[r²SCAN] RaNiIO6 (P312): formation energy relative to the convex hull = 0.0 meV per atom, cohesive energy per atom = 3.98 eV/atom, ρ = 6.17 g cm⁻³, ΔEf with SOC = -1.259 eV/atom
[r²SCAN] rhombohedral MgHgS₂(10-14) (R3m, #160), terminated by a half-occupied layer of MgHg, with S beneath: mean specific surface energy = 0.56 J/m2, mean direction-averaged surface stress (tensile positive) = -0.7 N/m
[r²SCAN] Pd12ZnAl3 (P4/mmm): average Bader charge of Pd = -0.49 e, average Bader charge of Zn = 0.56 e, average Bader charge of Al = 1.77 e
[r²SCAN] cubic Co₂₅Al₄ (I-43m, #217): ρ = 8.10 g cm⁻³
[r²SCAN+rVV10] CuIn3As2Se2 (P-4m2): fraction of incident sunlight absorbed by an opaque specimen = 68 %, fraction of daylight transmitted by a 10-nm-thick film = 49 %, hyperbolic spectral bandwidth Δ(ħω) = 0.00 eV, average interband dielectric loss factor ε″ over the 800–2500 nm band = 3.5
[TM] tetragonal CoNiAgAl₃ (I4/mmm, #139), ordered, space group I4/mmm, 100% unlike pairs: average DOS within approximately ±0.4 eV of the Fermi level = 0.519 states/eV per atom
[HSE] monoclinic Ca₃Ga₂N₄(101) (C2/c, #15), Ga-terminated, with N beneath, from the bulk band edges: surface EA = 0.34 eV
[rev-vdW-DF2] rhombohedral As₂SSe₂ (R-3m, #166), +2.4% [11-20] uniaxial strain: computed direct band gap = 0.169 eV
[r²SCAN] MgCuSi (P4/nmm): ε2^inter(0.5 eV) = 32, ε2^inter(0.75 eV) = 21, ε2^inter(1 eV) = 14, ε2^inter(1.25 eV) = 16, ε2^inter(1.5 eV) = 9.7, ε2^inter(2 eV) = 5.3
[r²SCAN+rVV10] Si-terminated caesium chloride-type ruthenium monosilicide (111) covered by copper(001): interfacial work of separation = 2.95 J/m2, adhesion energy Wad (capped at twice the metal's surface energy) = 2.95 J/m2, angle of contact = 63 °, interfacial separation = 1.65 Å
[r²SCAN + SOC] monoclinic BiInS₂ (C2/c, #15), mobile electrons (remark: The undoped crystal's own electrons and holes change the coefficient by 10 μV/K or more up to 10²¹ per cm³ at 300 K, up to 10²¹ at 600 K and up to 10²¹ at 900 K, and the second set's often at heavier doping and lower temperature too. Those values hang on the overlap, and on giving electrons and holes the same relaxation time. r2SCAN can close a real gap. HSE06 gives these bands no gap): Seebeck coefficient at 300 K and a carrier concentration of 1e+21 cm⁻³ = -1 uV/K
[r²SCAN + SOC] rhombohedral WTe₂ (R3m, #160), mobile electrons (remark: The undoped crystal's own electrons and holes change the coefficient by 10 μV/K or more up to 10¹⁹ per cm³ at 900 K, and the second set's often at heavier doping and lower temperature too. Those values hang on the gap, and on giving electrons and holes the same relaxation time. r2SCAN usually makes a gap too narrow. HSE06 gives these bands a gap of 0.96 eV): largest ratio of power factor to scattering time at 300 K = 21 ×10¹⁰ W/(m K² s), largest ratio of power factor to scattering time at 600 K = 54 ×10¹⁰ W/(m K² s), largest ratio of power factor to scattering time at 900 K = 84 ×10¹⁰ W/(m K² s)